Calculated properties

When a-Hf2Tm2O7/4H-SiC is calculated with r2SCAN with hybrid band edges (remark: a learned potential made the glass; 4f levels left out), the valence band offset (VBO, hole barrier) is 2.42 eV. When crystalline Ir3Al on amorphous ZrO2 with 4.5 O/nm² between them is calculated with r2SCAN with HSE06 band edges (remark: a learned potential made the glass; doubtful), the Schottky barrier height for holes is 2.997 eV.